According to MS2, monoclinic magnesium lead tin selenide (MgPbSn2Se4) (P2/m, #10) (remark: doubtful: it includes the strain energy of another functional's geometry) has a formation energy of -0.6 eV per atom. According to DFT (r2SCAN), monoclinic intermetallic Mo2Pt (C2/m, #12) has a formation energy of -0.1 eV per atom. According to r2SCAN+rVV10, monoclinic RbNbOCl4 (C2, #5) has a formation energy of -2.1 eV per atom. At the rev-vdW-DF2 level, orthorhombic hafnium zirconium nitride (HfZr2N) (Immm, #71) (remark: doubtful: it includes the strain energy of another functional's geometry) shows a formation energy of -1.0 eV per atom.